Cs3Rb2(SCN)5 (Cm) was studied in DFT (r2SCAN), where its density ρ equals 2.69 g/cc, its formation energy with respect to competing phases equals 43 meV atom⁻¹ and its atomization energy per atom equals 4.54 eV per atom.
LuOF (P4/nmm) was studied in r²SCAN+rVV10, where its density ρ equals 9.31 g/cc, its formation energy with respect to competing phases equals 31 meV atom⁻¹ and its atomization energy per atom equals 6.94 eV per atom.